{"formula": "BaCaZr2O6", "sg": "Cmmm", "xc": "SevenNet-l3i5 (machine-learned potential)", "cell volume [Å³]": 293.1, "number of formula units Z": 2}
{"formula": "Ni2RhB", "sg": "Cmcm", "xc": "r2SCAN", "conventional cell volume (16 atoms) [Å³]": 160.8}